Simulation summary

compound & symmetry & case & measured & functional & result \\
\hline
tetragonal Be$_2$CaN$_2$ & #140 & - & - & r2SCAN, averaged at 300 K & average effective mass of holes 2.45 m_e \\
NpPd2Ge2 & I4/mmm & - & - & r2SCAN & maximum on-site magnetic moment 3.84 μB; spontaneous magnetization 0.00 T; magnitude of the spin polarisation P at the Fermi energy 0.0 %; magnetic energy difference ΔE = E$_{other}$ − E$_{FM}$ (lowest-energy other order) -18 meV per magnetic atom \\
Cs2Te5 & C2/m & - & - & r2SCAN+rVV10 & 1/ε$_∞$ − 1/ε_0 entering the cooling rate 0.0428 \\
tetragonal Cd$_3$AuTi & #129 & - & - & r2SCAN+rVV10 & volume 19.3 Å³/atom \\
cubic Ir$_2$YLu & #225 & - & - & r2SCAN & maximum on-site magnetic moment 0.10 μB; spontaneous magnetization 0.02 T; magnitude of the spin polarisation P at the Fermi energy 26 %; magnetic energy difference ΔE = E$_{other}$ − E$_{FM}$ (lowest-energy other order) 1 meV per magnetic atom \\
Gd3Ni2 & C2/m & - & - & PBE & D$_{calc}$ 8.43 g cm⁻³; formation energy with respect to competing phases 3 meV atom⁻¹; cohesive energy 4.45 eV/atom; DOS at the Fermi level 1.01 per eV per atom \\
antifluorite Mg2Sn & Fm-3m & -1.5% biaxial strain in the (001) plane & unstrained Mg2Sn (C1, Fm-3m): band gap 0.33 eV & WC+SOC & calculated E$_g$ 0.00 eV \\
tetragonal TaSrKO$_4$ & #107 & - & - & DD-r2SCANH with spin-orbit coupling & bandgap difference (lowest direct − fundamental, DD-r2SCANH) 0.23 eV \\
tetragonal Rh$_2$CsGe$_2$ & #139 & - & - & r2SCAN+rVV10 & D$_{calc}$ 6.56 g cm⁻³; formation energy with respect to competing phases 36 meV atom⁻¹; cohesive energy 4.56 eV/atom; DOS at the Fermi level 0.51 per eV per atom \\
γ-VH2 & Fm-3m & - & density 4.55 g/cm³, a = 4.27 Å (γ, fcc) & PBEsol & D$_{calc}$ 4.868 g cm⁻³; mean NN distance 1.804 Å; unit-cell parameter a 4.165 Å; mean bond length between the V site and its 8 nearest neighbours 1.804 Å \\
orthorhombic Br$_3$Cl & #28 & - & - & r2SCAN+D4 & formation energy -0.04 eV/atom \\
rhombohedral Na$_7$Sb$_6$S$_{13}$ & #148 & - & - & r2SCAN+rVV10 & formation energy -0.81 eV/atom \\